Q: What does DFT (PBE) give for CsCl-type MgRh (space group Pm-3m, #221)?
A: The net magnetic moment is 0.00 μB/formula unit.

Task: estimate the DFT (PBEsol) result for TiTaSi2 (space group P21/m).
Answer: net magnetic moment 0.00 μB/formula unit